Simulation summary

monoclinic HfZrTiNi2Pd2As4 (Pm) by r²SCAN → E above hull 22 meV/atom, cohesive energy per atom 4.98 eV atom⁻¹, density of states at the Fermi level 0.12 per eV per atom, bare electronic specific heat coefficient γ 3.2 mJ/(mol K²), theoretical density 8.70 g/cm3, DFT+SOC formation energy -0.819 eV atom⁻¹
Mn2CoAl (F-43m) by r²SCAN → E above hull 29 meV/atom, cohesive energy per atom 3.98 eV atom⁻¹, density of states at the Fermi level 0.22 per eV per atom, bare electronic specific heat coefficient γ 2.12 mJ/(mol K²), theoretical density 6.54 g/cm3
monoclinic ordered Ti3Ga1.5Al0.5 (P21/m) by r²SCAN → E above hull 85 meV/atom, cohesive energy per atom 4.43 eV atom⁻¹, density of states at the Fermi level 0.49 per eV per atom, bare electronic specific heat coefficient γ 5.75 mJ/(mol K²), theoretical density 5.41 g/cm3
Nb3AsTe3 (P63/m) by r²SCAN → E above hull 0.0 meV/atom, cohesive energy per atom 4.78 eV atom⁻¹, density of states at the Fermi level 0.35 per eV per atom, bare electronic specific heat coefficient γ 5.81 mJ/(mol K²), theoretical density 7.16 g/cm3, DFT+SOC formation energy -0.632 eV atom⁻¹
monoclinic ScHf3Se8 (C2/m) by r²SCAN+rVV10 → E above hull 55 meV/atom, cohesive energy per atom 5.34 eV atom⁻¹, density of states at the Fermi level 0.26 per eV per atom, bare electronic specific heat coefficient γ 7.4 mJ/(mol K²), theoretical density 6.60 g/cm3, DFT+SOC formation energy -1.520 eV atom⁻¹
cubic AgZn2 (Fd-3m) by r²SCAN → E above hull 0.0 meV/atom, cohesive energy per atom 1.99 eV atom⁻¹, density of states at the Fermi level 0.18 per eV per atom, bare electronic specific heat coefficient γ 1.23 mJ/(mol K²), theoretical density 8.82 g/cm3
monoclinic Y6Bi5Sb (C2/m) by r²SCAN+rVV10 → E above hull 0.0 meV/atom, cohesive energy per atom 4.65 eV atom⁻¹, density of states at the Fermi level 0.12 per eV per atom, bare electronic specific heat coefficient γ 3.4 mJ/(mol K²), theoretical density 7.62 g/cm3, DFT+SOC formation energy -1.169 eV atom⁻¹
monoclinic Y6GeP2Se3 (C2/m) by r²SCAN → E above hull 1 meV/atom, cohesive energy per atom 5.49 eV atom⁻¹, density of states at the Fermi level 0.29 per eV per atom, bare electronic specific heat coefficient γ 8.3 mJ/(mol K²), theoretical density 5.23 g/cm3
rhombohedral Ba2PdGa (R3m) by r²SCAN+rVV10 → E above hull 6 meV/atom, cohesive energy per atom 3.52 eV atom⁻¹, density of states at the Fermi level 0.73 per eV per atom, bare electronic specific heat coefficient γ 6.84 mJ/(mol K²), theoretical density 4.92 g/cm3
LaHfRh2 (P4/mmm) by r²SCAN → E above hull 92 meV/atom, cohesive energy per atom 6.08 eV atom⁻¹, density of states at the Fermi level 0.81 per eV per atom, bare electronic specific heat coefficient γ 7.64 mJ/(mol K²), theoretical density 10.96 g/cm3, DFT+SOC formation energy -0.789 eV atom⁻¹
tetragonal LaRhIrP2 (P4/nmm) by r²SCAN → E above hull 0.0 meV/atom, cohesive energy per atom 5.87 eV atom⁻¹, density of states at the Fermi level 0.49 per eV per atom, bare electronic specific heat coefficient γ 5.80 mJ/(mol K²), theoretical density 9.65 g/cm3, DFT+SOC formation energy -1.208 eV atom⁻¹
tetragonal YNbSi (P4/nmm) by r²SCAN → E above hull 0.0 meV/atom, cohesive energy per atom 5.79 eV atom⁻¹, density of states at the Fermi level 0.35 per eV per atom, bare electronic specific heat coefficient γ 2.46 mJ/(mol K²), theoretical density 5.57 g/cm3
orthorhombic Mg2HfIn4 (Cmmm) by r²SCAN → E above hull 53 meV/atom, cohesive energy per atom 2.91 eV atom⁻¹, density of states at the Fermi level 0.36 per eV per atom, bare electronic specific heat coefficient γ 5.95 mJ/(mol K²), theoretical density 6.78 g/cm3, DFT+SOC formation energy -0.143 eV atom⁻¹
rhombohedral Ag6GeF12 (R-3) by r²SCAN → E above hull 4 meV/atom, cohesive energy per atom 3.30 eV atom⁻¹, density of states at the Fermi level 0.41 per eV per atom, bare electronic specific heat coefficient γ 18.2 mJ/(mol K²), theoretical density 5.66 g/cm3
tetragonal Ni8Ru (I4/mmm) by r²SCAN → E above hull 35 meV/atom, cohesive energy per atom 4.80 eV atom⁻¹, density of states at the Fermi level 0.78 per eV per atom, bare electronic specific heat coefficient γ 16.47 mJ/(mol K²), theoretical density 9.58 g/cm3
orthorhombic Mg3Rh2Ga3 (Cmcm) by r²SCAN → E above hull 65 meV/atom, cohesive energy per atom 3.54 eV atom⁻¹, density of states at the Fermi level 0.44 per eV per atom, bare electronic specific heat coefficient γ 8.40 mJ/(mol K²), theoretical density 6.14 g/cm3